[r²SCAN] O4 Sc4 Se3 in Amm2: cell volume = 335.9 Å³, number of formula units Z = 2
[r²SCAN] Ba1 Ge1 Rh1 Sn2 in I4mm: cell volume = 247.6 Å³, number of formula units Z = 2